When monoclinic PdTiSe4 (space group P2/m) is calculated with r²SCAN+rVV10, the energy above the convex hull is 65 meV per atom, the atomisation energy per atom is 4.11 eV atom⁻¹, the N(EF) is 0.26 per eV per atom, the bare electronic specific heat coefficient γ is 3.60 mJ/(mol K²) and the crystal density is 5.99 g/cm³. We ran r²SCAN on BaPtGe (space group P213) and found that its heat capacity at 50 K and constant volume is 36.6 J/(mol K), its heat capacity at 100 K and constant volume is 57.9 J/(mol K), its heat capacity at 200 K and constant volume is 69.6 J/(mol K), its heat capacity at 298 K and constant volume is 72.3 J/(mol K), its heat capacity at 600 K and constant volume is 74.1 J/(mol K) and its heat capacity at 1000 K and constant volume is 74.7 J/(mol K). We ran r²SCAN on orthorhombic SrRhIn2Al2 (space group Pmma) and found that its energy above the convex hull is 117 meV per atom, its atomisation energy per atom is 3.84 eV atom⁻¹, its N(EF) is 0.22 per eV per atom, its bare electronic specific heat coefficient γ is 3.12 mJ/(mol K²) and its crystal density is 6.08 g/cm³. When hexagonal Nd8CoGa3 (space group P6_3mc) is calculated with r²SCAN, the energy above the convex hull is 0.0 meV per atom, the N(EF) is 0.25 per eV per atom, the bare electronic specific heat coefficient γ is 7.2 mJ/(mol K²), the crystal density is 7.10 g/cm³ and the total moment (4f moments not included) is 0.05 μB per formula unit. We ran r²SCAN on orthorhombic TiV3 (space group Cmcm) and found that its energy above the convex hull is 39 meV per atom, its atomisation energy per atom is 4.65 eV atom⁻¹, its N(EF) is 0.91 per eV per atom, its bare electronic specific heat coefficient γ is 8.60 mJ/(mol K²) and its crystal density is 5.62 g/cm³. Measurements on V0.75Ti0.25 (alloy, bcc, Im-3m) find a Sommerfeld coefficient of 10.6 mJ/(mol K²) (normal state). When tetragonal Sc4FeRu3 (space group I4/mmm) is calculated with r²SCAN, the energy above the convex hull is 61 meV per atom, the atomisation energy per atom is 5.39 eV atom⁻¹, the N(EF) is 0.49 per eV per atom, the bare electronic specific heat coefficient γ is 9.20 mJ/(mol K²) and the crystal density is 6.77 g/cm³. We ran r²SCAN on monoclinic Y3AuGe3 (space group C2/m) and found that its energy above the convex hull is 31 meV per atom, its atomisation energy per atom is 4.84 eV atom⁻¹, its N(EF) is 0.30 per eV per atom, its bare electronic specific heat coefficient γ is 5.04 mJ/(mol K²), its crystal density is 7.41 g/cm³ and its formation energy with SOC is -0.931 eV atom⁻¹. When orthorhombic ScWMo (space group Imma) is calculated with r²SCAN, the energy above the convex hull is 62 meV per atom, the atomisation energy per atom is 5.82 eV atom⁻¹, the N(EF) is 1.04 per eV per atom, the bare electronic specific heat coefficient γ is 7.32 mJ/(mol K²), the crystal density is 9.85 g/cm³ and the formation energy with SOC is 0.066 eV atom⁻¹. We ran r²SCAN on monoclinic Sc2MgHfAs4 (space group P2/m) and found that its energy above the convex hull is 26 meV per atom, its atomisation energy per atom is 4.70 eV atom⁻¹, its N(EF) is 0.12 per eV per atom, its bare electronic specific heat coefficient γ is 2.24 mJ/(mol K²), its crystal density is 6.02 g/cm³ and its formation energy with SOC is -1.247 eV atom⁻¹. We ran r²SCAN on tetragonal NbPd14Zn (space group P4/mmm) and found that its energy above the convex hull is 33 meV per atom, its atomisation energy per atom is 4.31 eV atom⁻¹, its N(EF) is 0.86 per eV per atom, its bare electronic specific heat coefficient γ is 32.3 mJ/(mol K²) and its crystal density is 11.45 g/cm³. When monoclinic Rb2KCdF6 (space group P2_1/c) is calculated with r²SCAN, the energy above the convex hull is 17 meV per atom, the atomisation energy per atom is 3.40 eV atom⁻¹, the N(EF) is 0.87 per eV per atom, the bare electronic specific heat coefficient γ is 20.5 mJ/(mol K²) and the crystal density is 3.81 g/cm³. We ran PET-OMAD-S (machine-learned potential) on monoclinic Zr3N4 (trizirconium tetranitride) (space group C2/m) and found that its lowest zone-centre optic mode frequency (negative when imaginary) is 121.2 cm⁻¹, its linear CTE α_avg (300 K) is 6.455 ppm/°C, its average Grüneisen parameter at 300 K is 1.541, its heat capacity at constant pressure (300 K) is 132.65 J/(mol K) and its S at 298.15 K is 125.44 J/(mol K). We ran r²SCAN on Zn3Al7 (space group C2/m) and found that its energy above the convex hull is 42 meV per atom, its atomisation energy per atom is 2.91 eV atom⁻¹, its N(EF) is 0.35 per eV per atom, its bare electronic specific heat coefficient γ is 8.2 mJ/(mol K²) and its crystal density is 4.09 g/cm³. When orthorhombic La2SiO4Se (space group Pbcm) is calculated with r²SCAN, the phonon entropy Sph(50 K) is 19.2 J/(mol K), the phonon entropy Sph(100 K) is 60.0 J/(mol K), the phonon entropy Sph(200 K) is 132.0 J/(mol K), the phonon entropy Sph(298 K) is 188.0 J/(mol K), the phonon entropy Sph(600 K) is 307.2 J/(mol K) and the phonon entropy Sph(1000 K) is 404.0 J/(mol K). When tetragonal Cu2CdO4 (space group I4_1/a) is calculated with r²SCAN, the phonon entropy Sph(50 K) is 8.4 J/(mol K), the phonon entropy Sph(100 K) is 34.3 J/(mol K), the phonon entropy Sph(200 K) is 88.9 J/(mol K), the phonon entropy Sph(298 K) is 136.5 J/(mol K), the phonon entropy Sph(600 K) is 241.5 J/(mol K) and the phonon entropy Sph(1000 K) is 326.2 J/(mol K). When hexagonal Hf9Re4B (space group P6_3/mmc) is calculated with r²SCAN, the energy above the convex hull is 0.0 meV per atom, the atomisation energy per atom is 7.06 eV atom⁻¹, the N(EF) is 0.55 per eV per atom, the bare electronic specific heat coefficient γ is 18.2 mJ/(mol K²), the crystal density is 14.98 g/cm³ and the formation energy with SOC is -0.382 eV atom⁻¹. We ran r²SCAN on cubic Zr3Rh4Al8 (space group Fm-3m) and found that its energy above the convex hull is 10 meV per atom, its atomisation energy per atom is 5.42 eV atom⁻¹, its N(EF) is 0.30 per eV per atom, its bare electronic specific heat coefficient γ is 10.5 mJ/(mol K²) and its crystal density is 6.32 g/cm³. We ran r²SCAN on cubic YbRh (space group Pm-3m) and found that its energy above the convex hull is 0.0 meV per atom, its atomisation energy per atom is 4.43 eV atom⁻¹, its N(EF) is 1.82 per eV per atom, its bare electronic specific heat coefficient γ is 8.56 mJ/(mol K²), its crystal density is 12.07 g/cm³ and its formation energy with SOC is -0.748 eV atom⁻¹. When rhombohedral Ti5CN4 (space group R-3m) is calculated with r²SCAN, quasi-harmonic to first order, at constant pressure, with the electrons' part, if any, the constant-pressure heat capacity Cp at 300 K computed with the r2SCAN functional is 187 J/(mol K). When Ca3Pd9B2Bi (space group P-3m1) is calculated with r²SCAN, the energy above the convex hull is 78 meV per atom, the atomisation energy per atom is 4.43 eV atom⁻¹, the N(EF) is 0.16 per eV per atom, the bare electronic specific heat coefficient γ is 5.5 mJ/(mol K²), the crystal density is 7.94 g/cm³ and the formation energy with SOC is -0.562 eV atom⁻¹. We ran PBEsol+DMFT on La2Co2ZnCd (space group P-3m1) and found that its electronic specific-heat coefficient γ is 20.724 mJ/(mol K²). We ran r²SCAN on hexagonal BiPt3O8 (space group P6_3mc) and found that its phonon entropy Sph(50 K) is 24 J/(mol K), its phonon entropy Sph(100 K) is 65 J/(mol K), its phonon entropy Sph(200 K) is 150 J/(mol K), its phonon entropy Sph(298 K) is 229 J/(mol K), its phonon entropy Sph(600 K) is 406 J/(mol K) and its phonon entropy Sph(1000 K) is 551 J/(mol K). We ran PET-OMAD-S (machine-learned potential) on rhombohedral Ca2PBr (space group R-3m) and found that its S at 298.15 K is 139.88 J/(mol K). We ran PBEsol on cubic MgHg3Te4 (space group P-43m) and found that its lowest zone-centre optic mode frequency (negative when imaginary) is 18.85 cm⁻¹, its linear CTE α_avg (300 K) is 4.584 ppm/°C, its average Grüneisen parameter at 300 K is 0.470, its heat capacity at constant pressure (300 K) is 194.40 J/(mol K) and its S at 298.15 K is 397.60 J/(mol K).